With r2SCANh, we obtain for rhombohedral IrInLi2S4 [R-3m] a total magnetic moment per formula unit of 0.00 μB. Calculations on monoclinic Cs2HfO4 [C2/c] with DFT (r2SCAN) yield a total magnetic moment per formula unit of 0.00 μB. Calculations on FeIn2 [Fmmm] with rSCAN yield a total magnetic moment per formula unit of 0.00 μB. With DFT-PBE, we obtain for orthorhombic Bi3NaO4I2 [Cmcm] a total magnetic moment per formula unit of 0.00 μB.